First-principles data

Formula & Space group & Functional & ΔE(VB1–VB2) [eV] \\
\hline
M-fergusonite lutetium orthoniobate & - & r2SCAN & 0.10 \\
TeSe3O & P1 & r2SCAN+rVV10 & 0.61 \\
FrCuBr3 & I4/mmm & r2SCAN+rVV10 & 0.40 \\
CaMg3GeN4 & Cm & r2SCAN & 0.29 \\
Sc2Se3 & R-3m & r2SCAN+rVV10 & 0.18 \\
Ge3H & R-3m & r2SCAN+rVV10 & 0.00 \\
Li2Cd2SbP & R3m & r2SCAN & 0.00 \\
Na2NiSeS & Cmc21 & r2SCAN & 0.00 \\
Rb4TeS & P4/mmm & r2SCAN+rVV10 & 0.00 \\
RbLiThTe3 & Cmcm & r2SCAN+rVV10 & 0.00 \\
SrHfGe2O7 & C2 & r2SCAN & 0.17 \\
MgSnSe2 & R-3m & r2SCAN & 2.00 \\
Cs2AuBr7 & I4/mmm & r2SCAN+rVV10 & 0.00 \\
ErCuW2O8 & P-1 & r2SCAN & 0.60 \\
Ba3SiO & Imma & r2SCAN+rVV10 & 0.05 \\
KLiCN2 & P2/c & r2SCAN & 0.09 \\
NaTlPtO4 & Imma & r2SCAN & 0.00 \\
C11H16BNO4 & P21 & r2SCAN+rVV10 & 0.00 \\
SrErIO6 & P-31c & r2SCAN & 0.00 \\
antarcticite (CaCl2·6H2O) & - & r2SCAN+rVV10 & 0.00 \\
Na3LiTi2O6 & C2/m & r2SCAN & 0.00 \\
Tl2PbCr2O8 & R-3m & r2SCAN & 0.37 \\
Sr3LaV3O12 & Cm & r2SCAN & 0.01 \\
SrGa2O4 & P21/c & r2SCAN & 0.00 \\